compound; space group; theory; result
Ga4TeSeS2; No. 42; SevenNet-0 (machine-learned potential); "volume of the unit cell 815.9 Å³; number of atoms in the cell 32"
Ti3ZnGa6Al2; P4/mmm; r2SCAN meta-GGA; "volume of the unit cell 181.6 Å³; number of atoms in the cell 12; volume per atom 15.13 Å³"
SiSn; No. 166; GFN1-xTB (tight binding); "volume of the unit cell (hexagonal axes) 318.0 Å³; number of formula units Z 6"
half-Heusler NbCoSb; No. 216; r2SCAN meta-GGA; volume of the unit cell (Z = 4) 210.4 Å³